Simulation summary

formula; symmetry; functional; energy separation to the next conduction band of the same spin [eV]; hole effective mass [m_0]; hole DOS effective mass [m_0]; hole effective density of states (Nv) at 300 K [cm⁻³]; spacing between the uppermost valence band and the next one of like spin [eV]
MgCoF4; I41md, No. 109; r2SCAN+U; 0.81; 16; 12; 1.1e+21; 0.11